First-principles data

r2SCAN+U predicts that KCuPO4 (P21) has a cell volume (28 atoms) of 395.4 Å³.